Calculated properties

Crystal	Symmetry	Method	Result
LaPtGaH2	P63/mmc	r2SCAN	unit-cell volume 145.6 Å³; number of atoms in the cell 10; volume per atom 14.56 Å³
Cs6H2ClF3	No. 8	r2SCAN	unit cell volume 747.4 Å³; number of formula units Z 2